Computed values

- AuPd₂La [R-3m]: HSE06 electronic DOS in a window of about ±0.2 eV centered on the Fermi energy 0.339 states/eV per atom, average Fermi velocity 7.441 10⁵ m/s
- Fe₂TiScC [P4/mmm], at the lattice parameters of ScMnFe₂C: LDA electronic DOS in a window of about ±0.2 eV centered on the Fermi energy 0.889 states/eV per atom, highest spin magnetic moment among all atomic sites 0.000 Bohr magnetons
- MnMgSi [P4/nmm], +2.4% uniaxial deformation along [001], cell otherwise fixed: rVV10 electronic DOS in a window of about ±0.2 eV centered on the Fermi energy 0.556 states/eV per atom, near-EF spin polarization -7.32 %, highest spin magnetic moment among all atomic sites 1.905 Bohr magnetons, magnetocrystalline anisotropy energy (MAE, easy axis positive) 0.083 meV per atom, magnetocrystalline anisotropy constant K (K > 0 for an easy axis) 0.832 MJ/m³, orbital moment m_orb of the most strongly magnetic element 0.031 Bohr magnetons
- Nb₅Zr [Cmmm]: HSE06 electronic DOS in a window of about ±0.2 eV centered on the Fermi energy 1.238 states/eV per atom
- PdCa₂ [I4/mmm]: LDA (remark: doubtful) electronic DOS in a window of about ±0.2 eV centered on the Fermi energy 0.607 states/eV per atom
- Ir₂Ru [I4/mmm], at the lattice parameters of RuPt₂: HSE06 electronic DOS in a window of about ±0.2 eV centered on the Fermi energy 0.699 states/eV per atom, average Fermi velocity 7.628 10⁵ m/s
- LuTaN2 [P63/mmc]: LDA electronic DOS in a window of about ±0.2 eV centered on the Fermi energy 0.025 states/eV per atom
- CuPdHf, film, in (110) orientation,, ~7 Å thick, outermost Cu replaced by Zn: PBEsol electronic DOS in a window of about ±0.2 eV centered on the Fermi energy 0.633 states/eV per atom
- CuNb₃ [Pm-3n]: LAK electronic DOS in a window of about ±0.2 eV centered on the Fermi energy 1.308 states/eV per atom
- NbHf₂S₃Te₃ [P3m1]: rVV10 electronic DOS in a window of about ±0.2 eV centered on the Fermi energy 0.535 states/eV per atom, modulus of rigidity (Hill average) 21.31 GPa, modulus of elasticity (Hill average) 52.99 GPa, elastic stiffness coefficient c11 93.85 GPa, elastic stiffness coefficient c12 20.30 GPa, elastic stiffness coefficient c13 13.46 GPa
- Hf2AuNiCu2In2 [P-4m2]: HSE12s+SOC electronic DOS in a window of about ±0.2 eV centered on the Fermi energy 0.185 states/eV per atom
- Ti7Cr [I4/mmm]: r2SCAN electronic DOS in a window of about ±0.2 eV centered on the Fermi energy 1.738 states/eV per atom
- Lu₂AsTe [P6₃/mmc], at the lattice parameters of Sc₂AsTe: PBEsol+SOC electronic DOS in a window of about ±0.2 eV centered on the Fermi energy 0.387 states/eV per atom
- Y₄SeTe₅ [C2/m]: r²SCAN+SOC electronic DOS in a window of about ±0.2 eV centered on the Fermi energy 0.096 states/eV per atom
- rock salt CdTe, +1.6% uniaxial deformation along [001], cell otherwise fixed: WC electronic DOS in a window of about ±0.2 eV centered on the Fermi energy 0.499 states/eV per atom, average Fermi velocity 5.505 10⁵ m/s
- WC-type MoN [P-6m2]: HSE06 electronic DOS in a window of about ±0.2 eV centered on the Fermi energy 0.435 states/eV per atom, average Fermi velocity 7.785 10⁵ m/s